First-principles data

crystal; space group; functional; unscreened Drude ħω_p [eV]; minimum unscreened plasma energy over polarizations [eV]; lowest plasmon energy [eV]; percentage of solar radiation absorbed by an opaque slab [%]; luminous transmittance of a 10 nm thick film [%]; hyperbolic bandwidth [eV]
monoclinic Y6Ge2TeSe3; #12; r²SCAN+rVV10; 3.59; 3.06; 16.08; 62; 48; 0.00